## KNaSmTaO5 (P4/nmm)
DFT-r2SCAN results
m_h* (ab plane): 1.1 m_0